Compound & Symmetry & Functional & Remark & Result \\
\hline
PbBi6Te10 & R-3m & DFT (LDA) & - & volume of the unit cell (hexagonal axes) 1699 Å³; number of atoms in the cell 51; volume per atom 33.32 Å³ \\
Co4Zr3Hf & Pmmm, #47 & DFT-r2SCAN & - & conventional cell volume 131.0 Å³; number of formula units Z 1 \\
Pt4Ba2GeSb3 & P-4m2, #115 & DFT-PBEsol & - & unit cell volume 228.2 Å³; number of formula units Z 1 \\
TaAl2 & P6422 & EAM (force field) & - & unit cell volume (Z = 3) 156.9 Å³ \\
Sn4CaSr3O12 & Pm, #6 & DFT-HSE06 & - & unit cell volume 259.8 Å³; number of formula units Z 1; volume per atom 12.99 Å³ \\
Sn2La2Ge & Cmcm, #63 & DFT-r2SCAN & - & volume of the unit cell 588.7 Å³; number of atoms in the cell 20; volume per atom 29.44 Å³ \\
Zn4Se3Te & R3m & Stillinger-Weber (force field) & - & unit cell volume (hexagonal axes) 583.1 Å³; number of formula units Z 3 \\
Pt5Li2Si3 & Cmc21, #36 & DFT-r2SCAN & - & cell volume 582.8 Å³; number of formula units Z 4; volume per atom 14.57 Å³ \\
W5Mn3 & I4/mmm & DFT-PBEsol & doubtful & unit cell volume 221.1 Å³; number of atoms in the cell 16 \\
Sr2AuSi3 & Fmmm & DFT-r2SCAN & - & volume of the unit cell (48 atoms) 1131 Å³ \\
Mn2TiN & I4/mmm, #139 & DFT-r2SCAN & - & unit cell volume 285.4 Å³; number of formula units Z 6 \\
CeNaS2 & R-3m, #166 & PET-OMat-S (machine-learned potential) & - & cell volume V (hexagonal axes) 299.9 Å³; number of atoms in the cell 12 \\
CoLi3O4 & P-1, #2 & r²SCAN+U & - & unit cell volume 129.3 Å³; number of atoms in the cell 16 \\
Ti3Mn2Rh & P4/mmm & DFT-r2SCAN & - & conventional cell volume 81.96 Å³; number of formula units Z 1; volume per atom 13.66 Å³ \\
CoTlCsCl6 & C2, #5 & r²SCAN+U+rVV10 & - & volume of the unit cell 572.6 Å³; number of atoms in the cell 18 \\
aluminum monotelluride & C2/m, #12 & HSE06+D3 & - & conventional cell volume 702.2 Å³; number of formula units Z 12 \\
NiCuCaTe3 & P21/m, #11 & DFT-r2SCAN & - & volume of the unit cell 1204 Å³; number of atoms in the cell 48 \\
Hg7Se6Te & R3m, #160 & DFT-r2SCAN & - & unit-cell volume (hexagonal axes) 1276 Å³; number of atoms in the cell 42 \\
titanium orthosilicate & I-4, #82 & MACE-MPA-0 (machine-learned potential) & - & unit-cell volume 231.6 Å³; number of atoms in the cell 12; volume per atom 19.30 Å³ \\
SnPdMgSrGe & C2221, #20 & DFT-r2SCAN & - & volume of the unit cell (Z = 4) 460.0 Å³; volume per atom 23.00 Å³ \\
Fe3B2 & P4/mbm, #127 & DFT-r2SCAN & - & conventional cell volume 88.40 Å³; number of atoms in the cell 10 \\
AlMo4Nb2Ti & C2/m, #12 & DFT-r2SCAN & - & unit cell volume 257.3 Å³; number of atoms in the cell 16 \\
TiAgTe3 & P21/m, #11 & r²SCAN+rVV10 & - & volume of the unit cell 276.8 Å³; number of atoms in the cell 10 \\
Hf5Ru4Au & P4/mmm & DFT-r2SCAN & - & unit cell volume (10 atoms) 173.9 Å³ \\
GeSi3C3Sn & R3m & OFR2 & - & unit cell volume (hexagonal axes, Z = 3) 337.2 Å³ \\
SrSb2 & C2/m & DFT-r2SCAN & - & volume of the unit cell (Z = 4) 413.5 Å³ \\
InGa2YN4 & P2/m, #10 & DFT-PBE & - & unit cell volume (8 atoms) 96.89 Å³; volume per atom 12.11 Å³ \\
BiSn3Cd3As2Sb3 & Cm, #8 & GAM & - & unit-cell volume 882.1 Å³; number of formula units Z 2; volume per atom 36.75 Å³ \\
stannite Cu2CdGeSe4 & I-42m & DFT-HSE06 & - & volume of the unit cell 374.6 Å³; number of atoms in the cell 16; volume per atom 23.41 Å³ \\
Sn2ZrBa3O9 & P4/mmm, #123 & DFT-r2SCAN & - & unit cell volume 215.5 Å³; number of atoms in the cell 15 \\
Sn2Sr5P6 & Pbam, #55 & r²SCAN+rVV10 & - & unit cell volume (Z = 2) 695.8 Å³ \\
Cu3PS4 & Pmn21 & DFT-r2SCAN & - & volume of the conventional unit cell (Z = 2) 274.2 Å³ \\